DFT results

[r2SCAN] ScHf2ZrP4 in P2/m: heat of formation = -1.51 eV/atom
[PET-MAD-S 1.6 (machine-learned potential)] CsRbCaFI₃ in Imm2: heat of formation = -2.36 eV/atom
[r2SCAN] ScRhGe in P4/nmm: cell volume per atom = 17.4 A^3/atom
[HSE06] FeNi7 in Fm-3m (remark: doubtful: the cell isn't fully relaxed): net magnetic moment μ = 1.14 Bohr magnetons per atom